Simulation summary

[r2SCAN+SOC] VZn3Ga3 (space group R-3m, #166): cell volume V (hexagonal axes) = 326.4 Å³, number of atoms in the cell = 21
[DFT-r2SCAN] HgPbSe (space group P4/nmm, #129): cell volume V = 174.6 Å³, number of atoms in the cell = 6
[r2SCAN+D3(BJ)] YAu2Al2 (space group I4/mmm, #139): cell volume V = 193.3 Å³, number of atoms in the cell = 10
[TPSS] Mg2STe (space group I-42d, #122): cell volume V = 448.9 Å³, number of atoms in the cell = 16
[DFT-r2SCAN] Ca2PdGa3 (space group P63/mmc): cell volume V (Z = 2) = 233.3 Å³, volume per atom = 19.44 Å³
[MS2] HgCdSe2 (space group P3m1, #156): cell volume V (4 atoms) = 116.0 Å³, volume per atom = 29.01 Å³
[LAK] ReSSe (space group F-43m, #216): cell volume V (Z = 16) = 947.5 Å³, volume per atom = 19.74 Å³
[DFT (LDA)] δ-HfN: cell volume V (Z = 4) = 88.95 Å³, volume per atom = 11.12 Å³
[DFT-PBE] LaU2Se4 (space group I-42d, #122): cell volume V (Z = 4) = 688.2 Å³
[r2SCAN+SOC] ZrRh3 (space group R-3m, #166): cell volume V (hexagonal axes) = 182.0 Å³, number of formula units Z = 3
[DFT-r2SCAN] CsKTe (space group F-43m, #216): cell volume V (12 atoms) = 645.1 Å³
[PET-OMAD-S (machine-learned potential)] ScGaGe (space group P63/mmc, #194): cell volume V (6 atoms) = 104.9 Å³, volume per atom = 17.48 Å³
[DFT-r2SCAN] RuSi3 (space group P1, #1): cell volume V = 1244 Å³, number of atoms in the cell = 80
[PBE+D3] SrCd2As2 (space group P-3m1, #164): cell volume V = 128.3 Å³, number of formula units Z = 1
[r2SCAN+D4] ScTeI (space group Pmmn): cell volume V = 205.3 Å³, number of formula units Z = 2
[DFT-PBEsol] Ba2PdGa2 (space group C2/m, #12): cell volume V (20 atoms) = 564.0 Å³
[DFT-HSE06] Zn3Ga (space group P-1): cell volume V (Z = 1) = 64.45 Å³
[HSE06+D3] BiZnO2Cl (space group P4mm, #99): cell volume V = 86.70 Å³, number of formula units Z = 1
[SevenNet-0 (machine-learned potential)] Pb2NbSnO6 (space group Pmm2, #25): cell volume V = 164.7 Å³, number of formula units Z = 1, volume per atom = 16.47 Å³
[DFT-PBEsol] BaTiV2O8 (space group P-3m1, #164): cell volume V (12 atoms) = 184.0 Å³
[DFT-r2SCAN] Y14ScZr (space group P4/mmm): cell volume V (16 atoms) = 515.5 Å³
[DFT-PBEsol] CaCuIn (space group P-62m, #189): cell volume V (9 atoms) = 192.2 Å³
[PET-OMat-S (machine-learned potential)] MgCu5Sn (space group P4/mmm, #123): cell volume V (7 atoms) = 106.2 Å³, volume per atom = 15.17 Å³
[rigid-ion Morse (force field)] Mg2SnSiO6 (space group R3, #146): cell volume V (hexagonal axes) = 309.5 Å³, number of formula units Z = 3
[DFT-PBEsol] Cd4MgHg3S4Se4 (space group P3m1, #156): cell volume V = 423.6 Å³, number of atoms in the cell = 16
[DFT-r2SCAN] CdCN2 (space group I-42d, #122): cell volume V (32 atoms) = 534.3 Å³, volume per atom = 16.70 Å³
[DFT-r2SCAN] CaMg9Ni3 (space group C2/m, #12): cell volume V (Z = 2) = 498.7 Å³, volume per atom = 19.18 Å³
[DFT-r2SCAN] Ca5Al2 (space group R-3m, #166): cell volume V (hexagonal axes) = 675.4 Å³, number of formula units Z = 3, volume per atom = 32.16 Å³
[DFT-r2SCAN] UCo2P2 (space group I4/mmm): cell volume V (Z = 2) = 140.3 Å³
[DFT-r2SCAN] AgAu6Sn (space group Amm2, #38): cell volume V (16 atoms) = 290.7 Å³, volume per atom = 18.17 Å³
[MACE-MPA-0 (machine-learned potential)] FeCo5Ge2 (space group I4/mmm, #139): cell volume V = 184.3 Å³, number of formula units Z = 2
[DFT-PBEsol] MnCu3Al2 (space group P4/mmm, #123) (remark: not the ground state): cell volume V (Z = 1) = 76.62 Å³